Computed values

tetragonal LaC2 (No. 139) | r2SCAN+D4 | unit cell volume 101.9 Å³ | number of formula units Z 2 | volume per atom 16.98 Å³
NiCdPCl (No. 119) | RPBE | unit cell volume 324.5 Å³ | number of atoms in the cell 16
In3YN4 (No. 156) | r2SCAN | unit cell volume 1232 Å³ | number of formula units Z 10
B2 InYb | TPSS | unit cell volume 53.77 Å³ | number of atoms in the cell 2